Simulation summary

Crystal	Space group	System	Theory	Result
NbRh	-	film with its surfaces parallel to the (101) planes, about 11 Å thick, with Zr for the outermost Nb	r²SCAN	electronic DOS in a window of about ±0.2 eV centered on the Fermi energy 0.795 states/eV per atom
monoclinic Au2Zn4Ga	C2/m	-	r²SCAN	unscreened free-carrier plasma energy ħω_p 6.67 eV; smallest principal value of unscreened ħω_p 6.04 eV; lowest plasmon excitation energy 11.93 eV; −ε1/ε2 at 633 nm 0.43; solar-weighted absorptance of an optically thick sample 27 %; luminous transmittance of a 10 nm thick film 14 %